First-principles data

Ta₄AlC₃ MAX phase
functional: DFT (r2SCAN)
specific heat c at T = 300 K: 0.200 kJ/(kg K)
electronic contribution to the heat capacity: 1.6 J/(mol K)

L12-ordered Mn₃Ir
functional: DFT (r2SCAN)
specific heat c at T = 300 K: 0.269 kJ/(kg K)
electronic contribution to the heat capacity: 1.2 J/(mol K)

BaPtSi (space group P2₁3)
functional: DFT (r2SCAN)
specific heat c at T = 300 K: 0.197 kJ/(kg K)
electronic contribution to the heat capacity: 0.6 J/(mol K)

Co2VSi (space group Fm-3m)
functional: DFT (r2SCAN)
specific heat c at T = 300 K: 0.463 kJ/(kg K)
electronic contribution to the heat capacity: 1.6 J/(mol K)

LaCoIn₅ (space group P4/mmm)
functional: DFT (r2SCAN)
specific heat c at T = 300 K: 0.230 kJ/(kg K)
electronic contribution to the heat capacity: 2.1 J/(mol K)

Hf5BN4 (space group I4/m)
functional: DFT (r2SCAN)
specific heat c at T = 300 K: 0.210 kJ/(kg K)
electronic contribution to the heat capacity: 2 J/(mol K)

SrRu2P2 (space group I4/mmm)
functional: DFT (r2SCAN)
specific heat c at T = 300 K: 0.321 kJ/(kg K)
electronic contribution to the heat capacity: 1.0 J/(mol K)

Tb₂FeC₄ (space group Ibam)
functional: DFT (r2SCAN)
specific heat c at T = 300 K: 0.304 kJ/(kg K)
electronic contribution to the heat capacity: 0.7 J/(mol K)

CoPt3 (space group Pm-3m)
functional: DFT (r2SCAN)
specific heat c at T = 300 K: 0.156 kJ/(kg K)
electronic contribution to the heat capacity: 2.4 J/(mol K)

BaPd (space group Cmcm)
functional: DFT (r2SCAN)
specific heat c at T = 300 K: 0.207 kJ/(kg K)
electronic contribution to the heat capacity: 0.2 J/(mol K)

Ti₄C₃N (space group Pm3̄m)
functional: DFT (r2SCAN)
specific heat c at T = 300 K: 0.577 kJ/(kg K)
electronic contribution to the heat capacity: 1.6 J/(mol K)

Hf₅Al₂C₃ (space group R3̄m)
functional: DFT (r2SCAN)
specific heat c at T = 300 K: 0.213 kJ/(kg K)
electronic contribution to the heat capacity: 2 J/(mol K)

TaAs (space group I4₁md)
functional: DFT (r2SCAN)
specific heat c at T = 300 K: 0.184 kJ/(kg K)
electronic contribution to the heat capacity: 0.2 J/(mol K)

MgPd₅P (space group P4/mmm)
functional: DFT (r2SCAN)
specific heat c at T = 300 K: 0.287 kJ/(kg K)
electronic contribution to the heat capacity: 1.4 J/(mol K)

Ni₃Ga₇ (space group Im3̄m)
functional: DFT (r2SCAN)
specific heat c at T = 300 K: 0.367 kJ/(kg K)
electronic contribution to the heat capacity: 2 J/(mol K)

Ru3Sn7 (space group Im-3m)
functional: DFT (r2SCAN)
specific heat c at T = 300 K: 0.218 kJ/(kg K)
electronic contribution to the heat capacity: 3 J/(mol K)

Cr₅Ge₃ (space group I4/mcm)
functional: DFT (r2SCAN)
specific heat c at T = 300 K: 0.413 kJ/(kg K)
electronic contribution to the heat capacity: 4.0 J/(mol K)

WMo₃ (space group Fm3̄m)
functional: DFT (r2SCAN)
specific heat c at T = 300 K: 0.201 kJ/(kg K)
electronic contribution to the heat capacity: 1.6 J/(mol K)

η2-CuAl
functional: DFT (r2SCAN)
specific heat c at T = 300 K: 0.515 kJ/(kg K)
electronic contribution to the heat capacity: 0.2 J/(mol K)

TaFeB (space group P-62m)
functional: DFT (r2SCAN)
specific heat c at T = 300 K: 0.249 kJ/(kg K)
electronic contribution to the heat capacity: 0.9 J/(mol K)

Co₃Ru (space group P6̄m2)
functional: DFT (r2SCAN)
specific heat c at T = 300 K: 0.356 kJ/(kg K)
electronic contribution to the heat capacity: 2.4 J/(mol K)

LaMn₄Al₈ (space group I4/mmm)
functional: DFT (r2SCAN)
specific heat c at T = 300 K: 0.527 kJ/(kg K)
electronic contribution to the heat capacity: 4 J/(mol K)

Zr₃AlN (space group Cmcm)
functional: DFT (r2SCAN)
specific heat c at T = 300 K: 0.354 kJ/(kg K)
electronic contribution to the heat capacity: 2.0 J/(mol K)

Hf₃Si₂ (space group P4/mbm)
functional: DFT (r2SCAN)
specific heat c at T = 300 K: 0.197 kJ/(kg K)
electronic contribution to the heat capacity: 2.0 J/(mol K)

transjordanite (Ni₂P)
functional: DFT (r2SCAN)
specific heat c at T = 300 K: 0.479 kJ/(kg K)
electronic contribution to the heat capacity: 1.2 J/(mol K)

MnCu₇ (space group Fm3̄m)
functional: DFT (r2SCAN)
specific heat c at T = 300 K: 0.392 kJ/(kg K)
electronic contribution to the heat capacity: 1.6 J/(mol K)

MnCu₃ (space group Pm3̄m)
functional: DFT (r2SCAN)
specific heat c at T = 300 K: 0.401 kJ/(kg K)
electronic contribution to the heat capacity: 1.2 J/(mol K)

Sc3S (space group Cmcm)
functional: DFT (r2SCAN)
specific heat c at T = 300 K: 0.573 kJ/(kg K)
electronic contribution to the heat capacity: 2.0 J/(mol K)

perovskite CaNbO₃
functional: DFT (r2SCAN)
specific heat c at T = 300 K: 0.571 kJ/(kg K)
electronic contribution to the heat capacity: 1.0 J/(mol K)

FeAl3Si2 (space group Pbcn)
functional: DFT (r2SCAN)
specific heat c at T = 300 K: 0.684 kJ/(kg K)
electronic contribution to the heat capacity: 1.2 J/(mol K)

Ti2AlC MAX phase (space group P63/mmc)
functional: DFT (r2SCAN)
specific heat c at T = 300 K: 0.590 kJ/(kg K)
electronic contribution to the heat capacity: 0.8 J/(mol K)

Y₂FeC₄ (space group Ibam)
functional: DFT (r2SCAN)
specific heat c at T = 300 K: 0.449 kJ/(kg K)
electronic contribution to the heat capacity: 0.7 J/(mol K)